{"formula": "monoclinic AgNCO", "sg": "Cm", "xc": "r2SCAN", "remark": "doubtful: it includes the strain energy of another functional's geometry", "configurational energy (P21/m ordering taken as zero) [meV/atom]": 35.75}